r²SCANh gives Sn4As3 (R-3m) a volume of the conventional unit cell (hexagonal axes) of 537.2 Å³, a number of atoms in the cell of 21 and a volume per atom of 25.58 Å³.
MACE-MPA-0 (machine-learned potential) predicts that LiPdSi2 (Cmcm) (remark: doubtful: it relaxed to a cell whose proportions differ from the given one's by over 8%) has a volume of the conventional unit cell (Z = 4) of 259.6 Å³ and a volume per atom of 16.22 Å³.
MACE-MPA-0+D3(BJ) (machine-learned potential) predicts that KNa5Sb2O8 (P2) has a volume of the conventional unit cell of 206.2 Å³ and a number of formula units Z of 1.
r²SCAN predicts that LuB (Cmcm) has a volume of the conventional unit cell (8 atoms) of 132.4 Å³.
r²SCAN gives Nb2Ni2Be15 (R-3m) a volume of the conventional unit cell (hexagonal axes, Z = 3) of 517.6 Å³ and a volume per atom of 9.080 Å³.
PET-OMat-S (machine-learned potential) predicts that Co4SiGe (Pmn2_1) has a volume of the conventional unit cell of 133.5 Å³ and a number of atoms in the cell of 12.
optB86b-vdW gives AgCN (P6mm) (remark: doubtful: it relaxed to a cell whose proportions differ from the given one's by over 8%) a volume of the conventional unit cell (3 atoms) of 51.46 Å³.
r²SCAN+D3(BJ) gives LiO2Cl (Cmcm) a volume of the conventional unit cell of 216.7 Å³ and a number of formula units Z of 4.
r²SCAN+rVV10 predicts that Ti9Rh7Bi8 (F-43m) has a volume of the conventional unit cell of 1956 Å³ and a number of atoms in the cell of 96.
r²SCAN gives BaLaCuTiO6 (Pmma) a volume of the conventional unit cell (40 atoms) of 483.2 Å³ and a volume per atom of 12.08 Å³.
PBEsol predicts that CuAu-ordered CuInSe2 has a volume of the conventional unit cell of 96.31 Å³ and a number of formula units Z of 1.
PBEsol predicts that InAlSe3 (R-3) has a volume of the conventional unit cell (hexagonal axes, 30 atoms) of 682.9 Å³ and a volume per atom of 22.76 Å³.